Computed values

DFT (r2SCAN) run on triclinic RbC2N7O6 (No. 2) finished: ε_∞ = 2.45, ionic part of the relative permittivity = 1.48, refraction index = 1.56, Δn = 0.101, normal-incidence reflectance below the band gap = 0.048, high-frequency polarizability α_∞ = 16.9 Å³ per formula unit
DFT (r2SCAN) run on AgInCr4S8 (F-43m), at 300 K finished: 50% quantile of the κ_L-weighted phonon frequency distribution = 37 1/cm, 90% quantile of the κ_L-weighted phonon frequency distribution = 149 1/cm
r²SCAN with the coupling to phonons run on orthorhombic ZrIrSi (No. 62) finished: r2SCAN Sommerfeld coefficient = 6.67 mJ/(mol K²)
hybrid DFT (HSE06) run on tetragonal Zn2GeSe4 (No. 82) finished: calculated bandgap = 2.02 eV
r²SCAN+rVV10 run on alpha-BeI2 (Ibam), at 600 K finished: median heat-carrier MFP = 3.8 nm, median heat-carrier speed = 1.6 km/s, median phonon lifetime (heat-carrying modes) = 2.5 ps
MACE-MPA-0 (machine-learned potential) run on cubic Mg3HgS4 (No. 215) finished: heat of formation = -1.10 eV atom⁻¹
HSE06+SOC run on tetragonal NiSi3P4 (No. 121), valence-band holes finished: thermoelectric power (TEP) at 900 K with doping of 1e+18 per cubic centimetre = 344 μV K⁻¹, thermoelectric power (TEP) at 900 K with doping of 1e+19 per cubic centimetre = 504 μV K⁻¹, thermoelectric power (TEP) at 900 K with doping of 1e+20 per cubic centimetre = 321 μV K⁻¹, thermoelectric power (TEP) at 900 K with doping of 1e+21 per cubic centimetre = 153 μV K⁻¹
LDA (VWN) run on tetragonal Pb2FeTaO6 (No. 123) (remark: not the ground state) finished: magnetic moment = 0.37 μB/atom
DFT (r2SCAN) run on U3Fe2C5 (I4/mmm) finished: Drude plasma frequency = 2.48 eV, √⟨v_F²⟩ = 1.77 ×10⁵ m/s, ρ·λ = 17.2 ×10⁻¹⁶ Ω m², ħω_p,min = 1.23 eV, ω_p,max = 2.91 eV, ρ_0λ along the best axis = 13.2 ×10⁻¹⁶ Ω m²
DFT (r2SCAN) run on Ta4Al3 (P6/mmm) finished: a* − b* = 2.5
r²SCAN+SOC run on 2H-MoS2 (P63/mmc), electrons (remark: The undoped crystal's own electrons and holes change the coefficient by 10 μV/K or more up to 10¹⁸ per cm³ at 900 K, and the second set's often at heavier doping and lower temperature too. Those values hang on the gap, and on giving electrons and holes the same relaxation time. r2SCAN usually makes a gap too narrow. HSE06 gives these bands a gap of 1.42 eV) finished: thermoelectric power (TEP) at 600 K with doping of 1e+18 per cubic centimetre = -724 μV K⁻¹, thermoelectric power (TEP) at 600 K with doping of 1e+19 per cubic centimetre = -526 μV K⁻¹, thermoelectric power (TEP) at 600 K with doping of 1e+20 per cubic centimetre = -329 μV K⁻¹, thermoelectric power (TEP) at 600 K with doping of 1e+21 per cubic centimetre = -147 μV K⁻¹
DFT (r2SCAN) run on orthorhombic PtCu5Zn6 (No. 71) finished: Drude plasma frequency = 7.12 eV, √⟨v_F²⟩ = 9.98 ×10⁵ m/s, ρ·λ = 10.1 ×10⁻¹⁶ Ω m², ħω_p,min = 6.53 eV, ω_p,max = 7.67 eV, ρ_0λ along the best axis = 8.98 ×10⁻¹⁶ Ω m²